Within r2SCAN, CoMnRb₂S₄ (C2, no. 5) is found to have a magnetic moment of 0.00 μB/formula unit. Fe4Co3Ni (P4/mmm) was studied in PBEsol, where its magnetic moment equals 16.99 μB/formula unit. AgGa₂NaO₄ (I-4, no. 82) was studied in r2SCAN, where its magnetic moment equals 0.00 μB/formula unit. Within r2SCAN, Cu₆Fe₇Si₃ (P4/mmm, no. 123) (remark: the magnetic order is undecided) is found to have a magnetic moment of 0.00 μB/formula unit. CoPd (P-6m2, no. 187) was studied in r2SCAN, where its magnetic moment equals 2.33 μB/formula unit. Within r2SCAN, K₃N₃Re (Cmcm, no. 63) is found to have a magnetic moment of 0.00 μB/formula unit. Within PBE+U, Eu₂Ge₅N₈ (Pmn2₁, no. 31) (remark: another spin order may be lower) is found to have a magnetic moment of 14.00 μB/formula unit. CoIn₅Lu (P4/mmm, no. 123) was studied in r2SCAN, where its magnetic moment equals 0.00 μB/formula unit. Within PBEsol, Cu₃FeSb₄Te₄ (Pm, no. 6) (remark: not the ground state) is found to have a magnetic moment of 2.48 μB/formula unit. BaC₆Fe₂Sr (Fm-3m, no. 225) was studied in PBEsol+SOC (remark: another spin order may be lower), where its magnetic moment equals 4.76 μB/formula unit. Within r2SCAN+U, F₆KNi (R-3m, no. 166) is found to have a magnetic moment of 5.00 μB/formula unit. CaCu5-type Co₅La was studied in r2SCAN, where its magnetic moment equals 7.85 μB/formula unit. Co₇PtSi₁₆ (Fm-3m, no. 225) was studied in r2SCAN, where its magnetic moment equals 0.00 μB/formula unit. Within r2SCAN+U, Ni₂O₄Pt (Imma, no. 74) is found to have a magnetic moment of 0.00 μB/formula unit. Fe₃LaSn₂ (P6/mmm, no. 191) was studied in RPBE (remark: another spin order may be lower), where its magnetic moment equals 6.11 μB/formula unit. Within PBEsol, Gd2AsO2 (I4/mmm) (remark: another spin order may be lower) is found to have a magnetic moment of 13.95 μB/formula unit. Within r2SCAN, B₂O₄Zn (Pc, no. 7) is found to have a magnetic moment of 0.00 μB/formula unit. Pd₃Ru₂ (R-3m, no. 166) was studied in r2SCAN, where its magnetic moment equals 0.00 μB/formula unit. Within r2SCAN, CoNi₂Re (Pmmn, no. 59) is found to have a magnetic moment of 0.00 μB/formula unit. Within rMS-RPBEl, InMnRh₂ (P4/mmm, no. 123) is found to have a magnetic moment of 4.56 μB/formula unit. BFO (Pca2₁, no. 29) was studied in r2SCAN, where its magnetic moment equals 0.00 μB/formula unit. Within PBEsol, FeSe (P6₃/mmc, no. 194) (remark: other calculations of this phase find no net moment) is found to have a magnetic moment of 1.87 μB/formula unit. C₂Na₅Ni₂O₁₄P₂ (Pm, no. 6) was studied in r2SCAN+U, where its magnetic moment equals 0.00 μB/formula unit. ErSi₂Sm₂ (P4/mbm, no. 127) was studied in r2SCAN (remark: 4f moments left out; the magnetic order is undecided), where its magnetic moment equals 0.49 μB/formula unit. Within optB88-vdW, CoCuNi (P3m1, no. 156) (remark: other calculations of this phase find no net moment) is found to have a magnetic moment of 2.08 μB/formula unit. Within r2SCAN+rVV10, K₂Te₃Ti (C2/m, no. 12) is found to have a magnetic moment of 0.00 μB/formula unit. Within HISS, Co₂Ga₂HfIr₂Ti (P-4m2, no. 115) (remark: other calculations of this phase find no net moment) is found to have a magnetic moment of 2.0 μB/formula unit. Within HSE06, CoF2 (Fm-3m) is found to have a magnetic moment of 0.00 μB/formula unit. Within r2SCAN, ZrTi2N (P63/mmc) is found to have a magnetic moment of 0.00 μB/formula unit. Cu₂EuF₈Li (I422, no. 97) was studied in r2SCAN+U, where its magnetic moment equals 8.00 μB/formula unit. Within r2SCAN, Bi₂NiSm (P4/nmm, no. 129) (remark: 4f moments left out) is found to have a magnetic moment of 0.00 μB/formula unit. Within r2SCAN, Ba₄Cu₅O₁₄SbSm₂ (P4/mbm, no. 127) (remark: 4f moments left out) is found to have a magnetic moment of 0.00 μB/formula unit.